Simulation summary

crystal & symmetry & system & theory & remark & result \\
\hline
zinc-blende InP & - & pair made of a Cd atom occupying an In lattice site and a Se atom occupying a P lattice site & DFT-HSE06 & - & binding energy for (Cd$_{\mathrm{In}}$–Se$_{\mathrm{P}}$)$^{×}$ from Cd$_{\mathrm{In}}$′ + Se$_{\mathrm{P}}^{•}$ (> 0 is attractive) 0.50 eV \\
wurtzite GaN & - & pair made of a Ca atom occupying a Ga lattice site and a Mg atom occupying a Ga lattice site & DFT-HSE06 & the host may rearrange around Ca_Ga–Mg_Ga(+1) & binding energy for Fermi level at the valence band maximum (> 0 is attractive) 0.74 eV \\
zircon-type HfSiO$_{4}$ & - & pair made of a N atom occupying an O lattice site and an Y atom occupying a Hf lattice site & DFT-r2SCAN & - & binding energy for (N$_{\mathrm{O}}$–Y$_{\mathrm{Hf}}$)$^{×}$ from N$_{\mathrm{O}}^{•}$ + Y$_{\mathrm{Hf}}$′ (> 0 is attractive) 0.49 eV; binding energy for (N$_{\mathrm{O}}$–Y$_{\mathrm{Hf}}$)′ from N$_{\mathrm{O}}^{×}$ + Y$_{\mathrm{Hf}}$′ (> 0 is attractive) -0.18 eV; binding energy for (N$_{\mathrm{O}}$–Y$_{\mathrm{Hf}}$)′′ from N$_{\mathrm{O}}$′ + Y$_{\mathrm{Hf}}$′ (> 0 is attractive) -0.68 eV \\
α-Al$_{2}$O$_{3}$ & R-3c, No. 167 & pair made of a N atom occupying an O lattice site and a N atom occupying an O lattice site & DFT-HSE06 & the host may rearrange around N_O–N_O(+3) & binding energy for (N$_{\mathrm{O}}$–N$_{\mathrm{O}}$)$^{•••}$ from N$_{\mathrm{O}}^{•}$ + N$_{\mathrm{O}}^{••}$ (> 0 is attractive) 2.71 eV \\